Compound; Space group; Method; Result
VRuCoIn; P4mm, #99; r2SCAN; volume of the unit cell (4 atoms) 57.37 Å³
RbKCaSnO4; I-4, #82; HSE06; unit cell volume (16 atoms) 318.2 Å³
B20 OsSi; -; PET-OMAD-S (machine-learned potential); "unit cell volume 106.7 Å³; number of formula units Z 4"
Hg2Re2O7; Fd-3m, #227; PBEsol; "unit cell volume 1114 Å³; number of atoms in the cell 88"
SiGe5P8; Cc, #9; r2SCAN; "unit cell volume 1213 Å³; number of formula units Z 4"
Cu2Ga2Sn; P-3m1, #164; SG4; "volume of the unit cell (5 atoms) 85.26 Å³; volume per atom 17.05 Å³"
tetragonal YC2; I4/mmm, #139; r²SCAN+rVV10; "cell volume (6 atoms) 82.80 Å³; volume per atom 13.80 Å³"
Ca2LuCoO5; Ima2, #46; PBE+U; "unit cell volume 501.8 Å³; number of atoms in the cell 36"
Si7Ge; P-43m; GFN1-xTB (tight binding); "cell volume 178.3 Å³; number of formula units Z 1"
ZnS; P3m1, #156; PBEsol; "conventional cell volume 384.7 Å³; number of atoms in the cell 20"
Ti2TaNb3; P-1, #2; r2SCAN; "unit cell volume 212.2 Å³; number of formula units Z 2"
LaCu2Ge2; I4/mmm, #139; SevenNet-0 (machine-learned potential); "unit-cell volume 183.7 Å³; number of atoms in the cell 10"
LaW8O24; I4/mmm, #139; r²SCAN+U; volume of the conventional unit cell (66 atoms) 896.3 Å³
CaCdZn2Se4; I-4, #82; r²SCAN+rVV10; "unit cell volume 425.0 Å³; number of atoms in the cell 16; volume per atom 26.56 Å³"
CuNbSe2; P63mc, #186; r²SCAN+rVV10; "cell volume V (Z = 2) 149.8 Å³; volume per atom 18.72 Å³"
Rb3HI2; P4/mmm, #123; PBE+D3; cell volume V (6 atoms) 296.8 Å³
ScGaN2; Amm2, #38; r2SCAN; volume of the conventional unit cell (24 atoms) 252.0 Å³
Ti4GaSi7; I-4m2, #119; r2SCAN; "conventional cell volume 344.9 Å³; number of formula units Z 2"
MoSSe; P-3m1; PET-MAD-S 1.6+D3(BJ) (machine-learned potential); conventional cell volume (Z = 4) 230.2 Å³
HfSSe; P3m1, #156; PBE+D3(BJ); "volume of the conventional unit cell 342.8 Å³; number of atoms in the cell 15"
LiSc2O; R-3m; r2SCAN; "cell volume V (hexagonal axes) 205.0 Å³; number of formula units Z 3; volume per atom 17.08 Å³"
GaAl2MoTe6; P1, #1; r²SCAN+rVV10; "volume of the unit cell 2364 Å³; number of formula units Z 8"
MnCo2Ni2; C2/m; PBEsol; "unit cell volume 105.0 Å³; number of atoms in the cell 10"
Pd2S; Immm, #71; r²SCAN+rVV10; unit cell volume (Z = 2) 93.24 Å³
InAl2N2As; Imm2; PET-OMAD-S (machine-learned potential); volume of the conventional unit cell (12 atoms) 182.5 Å³
Zr3Mn2Ag; P4/mmm, #123; r2SCAN; "volume of the unit cell 116.0 Å³; number of atoms in the cell 6"
Ba3AlO; Pm-3m, #221; r²SCAN+rVV10; "unit-cell volume 161.1 Å³; number of formula units Z 1"
Au7Ag3; C2/m, #12; PBEsol; cell volume V (Z = 2) 337.0 Å³
NbCr4Al3; P4/mmm; HSE06; cell volume (Z = 1) 118.2 Å³
In2GaAsP2; I-4m2, #119; PET-MAD-S 1.6 (machine-learned potential); conventional cell volume (12 atoms) 295.5 Å³
alpha-Ta2C; -; PBE; cell volume (3 atoms) 41.98 Å³
tetragonal SrTiO3; I4/mcm, #140; MACE-MPA-0 (machine-learned potential); cell volume (Z = 4) 245.0 Å³